Calculated properties

With DFT (r2SCAN), we obtain for Ca2Cu3O5 (Cmmm) a phonon contribution to the Helmholtz free energy (T = 50 K) of 55 meV/atom, a phonon contribution to the Helmholtz free energy (T = 100 K) of 54 meV/atom, a phonon contribution to the Helmholtz free energy (T = 200 K) of 43 meV/atom, a phonon contribution to the Helmholtz free energy (T = 298 K) of 25 meV/atom, a phonon contribution to the Helmholtz free energy (T = 600 K) of -71 meV/atom and a phonon contribution to the Helmholtz free energy (T = 1000 K) of -255 meV/atom.